In (Fddd); r2SCAN+rVV10; cell volume (8 atoms): 205.8 Å³
GdCo2Ge2 (I4/mmm); PET-OMat-S (machine-learned potential) (remark: not the ground state); cell volume: 161.7 Å³; number of formula units Z: 2
ZnMoN2 (No. 194); r2SCAN; unit-cell volume (Z = 2): 78.16 Å³; volume per atom: 9.770 Å³
Li4CdN2 (No. 12); r2SCAN+D4; unit cell volume: 152.7 Å³; number of formula units Z: 2
MgZn3O4 (No. 38); LDA; unit cell volume: 191.4 Å³; number of formula units Z: 2
ScBi2RuO6 (No. 146); PET-OMat-S (machine-learned potential); conventional cell volume (hexagonal axes): 402.6 Å³; number of atoms in the cell: 30
SnPbSeTe (No. 25); PET-OMat-S (machine-learned potential); cell volume V (Z = 1): 131.5 Å³
WMo3N4 (No. 156); PBEsol; volume of the unit cell: 92.13 Å³; number of formula units Z: 1
Pb2InNbO6 (No. 123); AM05; unit cell volume (10 atoms): 137.7 Å³
AgFe2SbTe4 (No. 40); r2SCAN (remark: not the ground state); unit cell volume (32 atoms): 1032 Å³
Fe5Co6Al (Immm); r2SCAN; volume of the unit cell (24 atoms): 274.8 Å³
In5As4Sb (No. 160); PBEsol; unit cell volume (hexagonal axes): 906.4 Å³; number of formula units Z: 3; volume per atom: 30.21 Å³
Sc2InN3 (No. 63); r2SCAN; cell volume (Z = 4): 283.5 Å³
β-tin Ge (No. 141); r2SCAN; volume of the conventional unit cell: 74.32 Å³; number of atoms in the cell: 4
SnMoO5 (Pbcn); r2SCAN+rVV10; volume of the unit cell: 678.2 Å³; number of atoms in the cell: 56; volume per atom: 12.11 Å³
Lu3ScS4F4 (No. 107); PBE0+SOC; conventional cell volume (Z = 2): 360.3 Å³; volume per atom: 15.01 Å³